Calculated properties

Compound & Space group & System & Theory & Result \\
\hline
AgAu$_{3}$S$_{2}$ & R$\bar{3}$m, No. 166 & holes & HSE06 + spin-orbit coupling & maximum S²σ/τ at 300 K 13 ×10¹⁰ W/(m K² s); maximum S²σ/τ at 600 K 36 ×10¹⁰ W/(m K² s); maximum S²σ/τ at 900 K 56 ×10¹⁰ W/(m K² s) \\
Ga$_{2}$GeSb & I$\bar{4}$2d, No. 122 & - & r²SCAN+rVV10 & free-carrier plasma energy without interband screening 5.10 eV; minimum unscreened plasma energy over polarizations 5.04 eV; lowest plasmon excitation energy 14.49 eV; solar absorptance α$_{s}$ (opaque) 53 %; luminous transmittance of a 10 nm thick film 61 %; width of the hyperbolic frequency range 0.00 eV \\
Na$_{2}$Li$_{3}$CuO$_{4}$ & C2/m, No. 12 & - & r²SCAN shifted to the HSE06 gap & n$_{∞}$ 1.90; electronic dielectric constant 3.60; real refractive index (589 nm) 2.01; static electronic birefringence 0.392; double refraction for 589 nm light 0.510; Abbe number V$_{d}$ 9.0 \\
La$_{3}$Ir$_{4}$Ga$_{2}$ & C2/m, No. 12 & - & DFT (r2SCAN) & electric field gradient (EFG) V$_{zz}$ at gallium nuclei 9.68 ×10²¹ V/m²; EFG asymmetry parameter η at the Ga site 0.44; size of the Ga NMR quadrupolar coupling C$_{Q}$ 40.0 MHz; highest ν$_{NQR}$(Ga) 20.6 MHz \\